Simulation summary

When TiV2O4 (space group Fd-3m) (start: r²SCAN) is calculated with G₀W₀@r2SCAN, the Eg (G0W0/r2SCAN) is 1.38 eV, the minimum spin-conserving direct band gap (r2SCAN+G0W0) is 1.44 eV, the exchange splitting of the conduction band minimum from G0W0 on top of r2SCAN is 0.00 eV and the valence band edge spin splitting (G0W0 on r2SCAN) is 0.00 eV.